DFT results

Formula & Space group & Method & Mass-specific isochoric heat capacity at 298 K [J g⁻¹ K⁻¹] \\
\hline
MgPSeS2 & C2/m & r2SCAN+rVV10 & 0.541 \\
Cd2GeSiP4 & I-4 & r2SCAN & 0.387 \\